Calculated properties

1. HfSc2BaO6 [P4/mmm, No. 123]: MACE-MPA-0 (machine-learned potential) volume of the conventional unit cell 133.1 Å³, number of formula units Z 1, volume per atom 13.31 Å³
2. Zr4CN [Cmmm, No. 65]: DFT-r2SCAN unit-cell volume 199.7 Å³, number of atoms in the cell 12
3. LiSbTe2 [R-3m]: rSCAN unit-cell volume (hexagonal axes) 344.6 Å³, number of formula units Z 3
4. AgPt4U [F-43m, No. 216]: DFT-PBEsol unit-cell volume (24 atoms) 410.5 Å³, volume per atom 17.10 Å³
5. Na3Tb5Cl18 [P-6]: r²SCAN+rVV10 cell volume V (26 atoms) 585.5 Å³
6. ordered MgS0.5Se0.25Te0.25 [Amm2, No. 38]: WC unit cell volume (16 atoms) 414.6 Å³, volume per atom 25.91 Å³
7. ScZrBi [I4/mmm]: vdW-DF2 cell volume (12 atoms) 315.0 Å³
8. PdNi3B2 [Fmm2]: PET-OMat-S (machine-learned potential) cell volume (24 atoms) 230.2 Å³, volume per atom 9.592 Å³
9. AlCuNb [Amm2, No. 38]: DFT-r2SCAN volume of the unit cell 349.0 Å³, number of atoms in the cell 24
10. Al5In2P3As4 [R3m, No. 160]: PET-OMat-S (machine-learned potential) unit cell volume (hexagonal axes) 1004 Å³, number of formula units Z 3, volume per atom 23.92 Å³
11. Rb4KNaAs2 [P-6m2]: DFT-HSE06 unit cell volume 310.0 Å³, number of formula units Z 1
12. HgCdSTe [Pmm2, No. 25]: Hartree-Fock+SOC unit-cell volume 258.8 Å³, number of formula units Z 2
13. Zr3ScO [Pm-3m, No. 221]: DFT-PBEsol conventional cell volume (5 atoms) 91.01 Å³
14. ZnAuPt2Ba4 [P-6m2, No. 187]: DFT-PBEsol unit-cell volume (8 atoms) 298.3 Å³
15. VSi5C6 [P-4m2, No. 115]: PET-OMat-S (machine-learned potential) unit cell volume 128.4 Å³, number of formula units Z 1
16. Zn3AuPd5Mg3 [Imm2, No. 44]: DFT-r2SCAN unit cell volume (24 atoms) 358.9 Å³
17. ordered In0.75Al0.25As [Amm2, No. 38]: DFT-PBEsol unit cell volume (16 atoms) 427.6 Å³, volume per atom 26.73 Å³
18. LiMgZr [P-3m1]: DFT-r2SCAN volume of the conventional unit cell 136.4 Å³, number of formula units Z 2
19. Y3O3(BO3) [Cmc21]: DFT-r2SCAN volume of the conventional unit cell 502.8 Å³, number of atoms in the cell 40
20. VCr5 [Cmmm]: DFT-PBEsol unit cell volume 136.7 Å³, number of formula units Z 2
21. BiAuRb2 [Cmcm, No. 63]: r²SCAN+SOC cell volume 633.9 Å³, number of atoms in the cell 16
22. Hg4Se3Te [Cm, No. 8]: DFT-PBEsol cell volume V 483.6 Å³, number of formula units Z 2
23. ZnThAsN [R-3m, No. 166]: HSE06+D3 unit cell volume (hexagonal axes, Z = 6) 440.6 Å³
24. Nb2PbCCl2 [P-3m1, No. 164]: r²SCAN+rVV10 volume of the conventional unit cell (6 atoms) 120.4 Å³
25. In5PAsSb3 [Imm2, No. 44]: DFT-r2SCAN volume of the unit cell 636.5 Å³, number of formula units Z 2
26. Zn3K2Te4 [Ibam, No. 72]: r²SCAN+rVV10 volume of the unit cell (36 atoms) 1111 Å³
27. Pt2TiCu8 [Cm, No. 8]: PET-OMat-S (machine-learned potential) unit-cell volume 285.8 Å³, number of formula units Z 2, volume per atom 12.99 Å³
28. TiSc3N4 [Cmmm, No. 65]: DFT-r2SCAN volume of the unit cell 172.5 Å³, number of atoms in the cell 16
29. SmLiS2 [R-3m, No. 166]: DFT-PBEsol conventional cell volume (hexagonal axes) 244.3 Å³, number of atoms in the cell 12
30. Ga3InTe2S2 [P3m1, No. 156]: r²SCAN+D3(BJ) unit cell volume 215.2 Å³, number of formula units Z 1, volume per atom 26.90 Å³
31. beta-HgS: DFT-PBE unit-cell volume (Z = 4) 216.1 Å³, volume per atom 27.01 Å³
32. PtRu [P-3m1, No. 164]: DFT-r2SCAN cell volume (4 atoms) 57.91 Å³